Simulation summary

According to PET-OMat-S (machine-learned potential), MgS2Te2Zn3 (space group #160) has a lowest optical-branch frequency at the BZ center (negative for an imaginary mode) of 29.43 cm⁻¹.
At the PET-OMAD-S+D3(BJ) (machine-learned potential) level, Cd4MgO5 (space group #82) shows a lowest optical-branch frequency at the BZ center (negative for an imaginary mode) of 73.47 cm⁻¹, an average lattice thermal conductivity at 300 K of 4.519 W/m-K, a phonon thermal conductivity κph in the plane normal to c at 300 K of 4.597 W/m-K, a lattice thermal conductivity κL along c at 300 K of 4.362 W/m-K and a direction-averaged lattice contribution to the thermal conductivity at 300 K with every element isotopically pure of 4.590 W/m-K.